Calculated properties

When CaSc<sub>2</sub>Se<sub>4</sub> (calcium scandium selenide) in Cmcm, no. 63 is calculated with hybrid DFT (HSE06), the theoretical smallest valence-to-conduction band separation at the same k-point is 1.86 eV and the theoretical energy gap including spin-orbit interaction is 1.24 eV.

When NaScPuCl6 in P-31c is calculated with hybrid DFT (HSE06), the theoretical smallest valence-to-conduction band separation at the same k-point is 1.07 eV.

We ran hybrid DFT (HSE06) on CaNb<sub>2</sub>O(P<sub>4</sub>O<sub>13</sub>)(P<sub>2</sub>O<sub>7</sub>) in C2/m, no. 12 and found that its theoretical smallest valence-to-conduction band separation at the same k-point is 4.05 eV and its theoretical energy gap including spin-orbit interaction is 4.05 eV.

We ran hybrid DFT (HSE06) on C8H18N12 in P-1 and found that its theoretical smallest valence-to-conduction band separation at the same k-point is 4.98 eV and its theoretical energy gap including spin-orbit interaction is 4.98 eV.